Calculated properties

Crystal, Symmetry, System, Theory, Result
KBaBiO4, I4mm, -, r2SCAN shifted to the HSE06 gap, static refractive index n(0) 2.02; high-frequency dielectric constant 4.09; n(589 nm) 2.13; birefringence Δn at long wavelengths 0.097; birefringence at 589 nm 0.110; photon energy at which the direct absorption coefficient reaches 1 μm⁻¹ 2.87 eV
Ti3Al(10-10) (P6_3/mmc)/Bi2O2Se(112) (I4/mmm), -, -, r2SCAN+rVV10, minimum interfacial distance 1.85 Å
PtSe6Sn2, P-31m, +1.5% biaxial strain in the (0001) plane, r2SCAN+rVV10, frequency of the lowest Γ-point optical mode (negative values denote imaginary frequencies) 57.04 cm⁻¹
Ba5In2, Ibam, -, r²SCAN, worst-axis resistivity scaling figure of merit ρ0 × λ 297 ×10⁻¹⁶ Ω m²; transport spin polarisation 93 %